Simulation summary

[PBEsol] tetragonal PtNiCo2 in P4mm: unit cell volume (4 atoms) = 46.99 Å³
[r2SCAN+rVV10] trigonal HfSn3S3Se5 in P3m1: unit cell volume (12 atoms) = 298.5 Å³, volume per atom = 24.88 Å³
[PBE] Cu2BiCl in R3m: unit cell volume (hexagonal axes, Z = 3) = 270.8 Å³
[HSE06+D3] rhombohedral Sb2Se2Te in R-3m: unit cell volume (hexagonal axes) = 430.5 Å³, number of atoms in the cell = 15
[r²SCAN] trigonal Rh6Hg2B in P-3m1: unit cell volume = 130.0 Å³, number of formula units Z = 1
[r2SCAN+U] monoclinic MnOF2 in P2_1/c: unit cell volume = 210.4 Å³, number of formula units Z = 4
[HSE06] Cs4KRb3Cd8Sb4As4 in P1: unit cell volume = 806.7 Å³, number of formula units Z = 1
[EAM (force field)] trigonal NiCu5Al4 in P3m1: unit cell volume = 138.4 Å³, number of formula units Z = 1, volume per atom = 13.84 Å³